Simulation summary

formula  symmetry  case  method  E$_f$ (unrelaxed) [eV]  total moment difference (final − initial) [μ_B]
Cu$_5$Pt$_2$  C2/m  neutral Cu vacancy, 4i site at (0.42, 0, 0.3), Cu-rich conditions  DFT (r2SCAN)  1.28  0.0